{"compound": "Li2NiCoO4", "space_group": "P-1", "method": "r²SCAN", "largest atom-resolved magnetic moment [μ_B]": 1.58, "saturation magnetization [T]": 0.36, "modulus of the electron spin polarization P(E_F) [%]": 61, "min(E_non-FM) − E_FM [meV per magnetic atom]": 21}